Computed values

r2SCAN gives SnZnCuAgTe₄ (Ama2, no. 40) a unit-cell volume (32 atoms) of 971.4 Å³.
Stillinger-Weber (force field) gives Zn5Se3Te2 (Imm2) a unit-cell volume of 500.5 Å³ and a number of atoms in the cell of 20.